First-principles data

1. lead dibromide (Cmce, orthorhombic): LDA conventional cell volume 396.5 Å³, number of atoms in the cell 12
2. AlBiLa$_2$O$_6$ (P4/mmm, tetragonal): r2SCAN conventional cell volume 139.6 Å³, number of atoms in the cell 10
3. tetragonal platinous sulfide: WC conventional cell volume 73.96 Å³, number of formula units Z 2
4. ZnPtMo (P4mm, tetragonal): PBEsol conventional cell volume (6 atoms) 87.06 Å³